PBEsol on HSE06 bands + spin-orbit coupling gives ordered ZnS0.5Se0.5 (#156) (+1.5% uniaxial strain parallel to [0001]) an electron mobility at 300 K (mean over directions) of 474.5 cm²/(V s), an electron mobility at 300 K (along the stress) of 508.2 cm²/(V s), an electron mobility at 300 K (across the stress, on average) of 457.7 cm²/(V s), a hole mobility at 300 K (mean over directions) of 69.90 cm²/(V s), a hole mobility at 300 K (along the stress) of 23.09 cm²/(V s) and a hole mobility at 300 K (across the stress, on average) of 93.31 cm²/(V s). PBEsol on HSE06 bands + spin-orbit coupling gives BaSrTe2 (P4/mmm) an electron mobility at 300 K (mean over directions) of 52.48 cm²/(V s), an electron mobility at 300 K (in the basal plane) of 54.80 cm²/(V s) and an electron mobility at 300 K (along c) of 47.84 cm²/(V s).